Computed values

Au3 In1 Mn1 (P2_1/m) by PBEsol => heat of formation -0.09 eV per atom
Al14 Ca11 O32 (C2), Al vacancy (V(Al)), site 2a at 0 0.74 0, in the growth that favours it most by r²SCAN with HSE06 band edges (remark: further charges may be stable) => E_form (E_F at midgap) 5.86 eV
Ni1 Ti2 (101) surface (I4/mmm), 14.2 Å film by r²SCAN+rVV10 => DOS within ~0.2 eV of E_F 0.876 states/eV per atom
Zr3Bi2Te (Cmcm) by r2SCAN => average Zr Bader charge 1.14 e, average Bi Bader charge -1.03 e, average Te Bader charge -1.37 e